TaNbNiPd (space group P4mm) | r2SCAN | ΔE_hull: 60 meV/atom | cohesive energy per atom: 6.04 eV per atom | DOS at EF: 0.53 per eV per atom | bare electronic specific heat coefficient γ: 5.04 mJ/(mol K²) | mass per unit volume: 11.82 g/cm³ | ΔEf with SOC: -0.259 eV per atom
Sc2CoAg (space group #123) | r2SCAN | ΔE_hull: 0.0 meV/atom | cohesive energy per atom: 4.23 eV per atom | DOS at EF: 0.57 per eV per atom | bare electronic specific heat coefficient γ: 5.32 mJ/(mol K²) | mass per unit volume: 6.00 g/cm³
Sc3Fe4Ge2Si2 (space group #71) | r2SCAN | ΔE_hull: 23 meV/atom | cohesive energy per atom: 4.91 eV per atom | DOS at EF: 0.62 per eV per atom | bare electronic specific heat coefficient γ: 16.1 mJ/(mol K²) | mass per unit volume: 5.52 g/cm³
Ba2ScCmO6 (space group #225) | r2SCAN | ΔE_hull: 12 meV/atom | cohesive energy per atom: 5.98 eV per atom | DOS at EF: 0.25 per eV per atom | bare electronic specific heat coefficient γ: 0.70 ×10⁻⁴ k_B/K per atom | mass per unit volume: 7.22 g/cm³ | M_tot: 5 μB per formula unit
Ca3Zn2Ge2 (space group #12) | r2SCAN | ΔE_hull: 65 meV/atom | cohesive energy per atom: 2.97 eV per atom | DOS at EF: 0.36 per eV per atom | bare electronic specific heat coefficient γ: 6.02 mJ/(mol K²) | mass per unit volume: 4.04 g/cm³
LaNi2Al (space group #194) | r2SCAN | ΔE_hull: 6 meV/atom | cohesive energy per atom: 4.70 eV per atom | DOS at EF: 0.71 per eV per atom | bare electronic specific heat coefficient γ: 6.68 mJ/(mol K²) | mass per unit volume: 6.36 g/cm³
EuHfGe2O7 (space group #5) | r2SCAN | ΔE_hull: 23 meV/atom | cohesive energy per atom: 5.95 eV per atom | DOS at EF: 0.14 per eV per atom | bare electronic specific heat coefficient γ: 3.5 mJ/(mol K²) | mass per unit volume: 6.45 g/cm³ | ΔEf with SOC: -2.656 eV per atom
Tm2Cr2C3 (space group #12) | r2SCAN | ΔE_hull: 0.0 meV/atom | DOS at EF: 0.36 per eV per atom | bare electronic specific heat coefficient γ: 5.95 mJ/(mol K²) | mass per unit volume: 8.75 g/cm³ | total mag. moment w/o 4f contribution: 0.00 μB per formula unit
Sc4Rh2CuGa (space group #166) | r2SCAN | ΔE_hull: 46 meV/atom | cohesive energy per atom: 4.96 eV per atom | DOS at EF: 0.51 per eV per atom | bare electronic specific heat coefficient γ: 9.52 mJ/(mol K²) | mass per unit volume: 6.25 g/cm³
Hf3Ni2Ge3 (space group #63) | r2SCAN | ΔE_hull: 36 meV/atom | cohesive energy per atom: 5.74 eV per atom | DOS at EF: 0.44 per eV per atom | bare electronic specific heat coefficient γ: 8.24 mJ/(mol K²) | mass per unit volume: 11.38 g/cm³ | ΔEf with SOC: -0.738 eV per atom
Ba2NiCoN2 (space group #47) | r2SCAN | ΔE_hull: 85 meV/atom | cohesive energy per atom: 4.32 eV per atom | DOS at EF: 0.27 per eV per atom | bare electronic specific heat coefficient γ: 3.84 mJ/(mol K²) | mass per unit volume: 6.21 g/cm³
NbO (space group #221) | r2SCAN | ΔE_hull: 0.0 meV/atom | cohesive energy per atom: 6.85 eV per atom | DOS at EF: 0.35 per eV per atom | bare electronic specific heat coefficient γ: 1.64 mJ/(mol K²) | mass per unit volume: 7.23 g/cm³; vs observed: cohesive energy 7.3 eV per atom (heat of atomization of crystalline solid), Sommerfeld coefficient 2.48 mJ/(mol K²) (ordered defect NaCl), density 7.3 g/cm³ (cubic, theoretical density)